Q: What does r2SCAN give for rhombohedral Ca3 Na1 O6 Os1 in R-3c?
A: The mean spins with what they induce (Os) is 2.91 μB.

Q: What does r2SCAN give for cubic Cl1 Cu6 Ir1 O8 in Fm-3m?
A: The mean spins with what they induce (Cu) is 0.79 μB.

Task: estimate the r2SCAN+U result for ZnMn2F6 in P42/mnm.
Answer: mean spins with what they induce (Mn) 5 μB

Q: What does r2SCAN+U+rVV10 give for trigonal Co1 O8 Re2 in P-3m1?
A: The mean spins with what they induce (Co) is 3 μB.

Task: estimate the r2SCAN+U result for cubic Ca3 Fe2 O12 Si3 in Ia-3d.
Answer: mean spins with what they induce (Fe) 5 μB

Task: estimate the r2SCAN+U result for orthorhombic Co1 O4 Sr2 in Cmce.
Answer: mean spins with what they induce (Co) 3 μB

Task: estimate the r2SCAN+U result for monoclinic Bi1 Li3 Mn1 O6 in C2.
Answer: mean spins with what they induce (Mn) 3 μB

Q: What does r2SCAN+U give for trigonal F6 Li1 Mg1 Mo1 in P-31c?
A: The mean spins with what they induce (Mo) is 3 μB.

Task: estimate the r2SCAN result for rhombohedral Gd3 O6 Sc1 in R-3.
Answer: mean spins with what they induce (Gd) 7 μB

Task: estimate the r2SCAN result for monoclinic Cs3 Fe1 O3 in P2_1/c.
Answer: mean spins with what they induce (Fe) 4.89 μB

Q: What does r2SCAN give for Cs2CrAs2 in Ibam?
A: The mean spins with what they induce (Cr) is 2 μB.

Q: What does r2SCAN give for Hf3CoN in Cmcm?
A: The mean spins with what they induce (Co) is 0.71 μB.

Task: estimate the r2SCAN result for Rb3AgF7 in P4/mbm.
Answer: mean spins with what they induce (Ag) 1 μB

Task: estimate the r2SCAN+U result for monoclinic Ge1 Mo1 O6 V1 in Pc.
Answer: mean spins with what they induce (V) 1 μB and mean spins with what they induce (Mo) 2 μB

Q: What does r2SCAN+rVV10 give for monoclinic C12H10Br2FeN2O6 in P2_1/c?
A: The mean spins with what they induce (Fe) is 4 μB.

Q: What does r2SCAN give for Y5Pt2In in I4/mcm?
A: The mean spins with what they induce (In) is 0.06 μB.